Computed values

DFT (r2SCAN) run on AuGa8Pd2 (C2/m, monoclinic) finished: density of states at the Fermi level with spin-orbit coupling = 0.18 per eV per atom
r²SCAN+rVV10 run on Se2Te (R-3m, rhombohedral) finished: per cent change in a-axis length for a unit-cell volume change of 1 per cent = 0.19, percentage change in lattice constant c for a volume change of 1% = 0.62
r²SCAN+rVV10 run on gallium(III) selenide (010) (Cc)/calcium titanate (001) (Pnma) finished: work of separation = 0.996 J m-2, d_min (film–substrate) = 1.88 Å, interfacial dipole energy = 1.17 eV
DFT (r2SCAN) run on Hf3Pt12Sn (P4/mmm, tetragonal) finished: DOS at E_F = 0.13 per eV per atom
DFT (r2SCAN) run on BaAlSn3 (Cmcm) finished: barium 5d density of states at the Fermi energy per eV per barium atom = 0.25, aluminum 3p density of states at the Fermi energy per eV per aluminum atom = 0.14, tin 5s density of states at the Fermi energy per eV per tin atom = 0.072, tin 5p density of states at the Fermi energy per eV per tin atom = 0.33
DFT (r2SCAN) run on Mg11N (P-3m1, trigonal), (10-10)-oriented surface finished: specific surface energy = 0.73 J m-2
DFT (r2SCAN) run on CFe2Ga2La (P4/mmm, tetragonal) finished: lanthanum electric field gradient (V_zz) = -8.56 ×10²¹ V/m², asymmetry parameter η of the La EFG tensor = 0.00, magnitude of C_Q(La) = 42.6 MHz, frequency of the uppermost La NQR line = 9.14 MHz, iron electric field gradient (V_zz) = -4.91 ×10²¹ V/m², asymmetry parameter η of the Fe EFG tensor = 0.54
DFT (r2SCAN) run on CaAl12Si4O27 (P-3), at 600 K finished: median mean free path of heat carriers = 9.7 nm, median group velocity v_g of the heat carriers = 5.4 km s⁻¹, median τ of heat-carrying phonons = 2.0 ps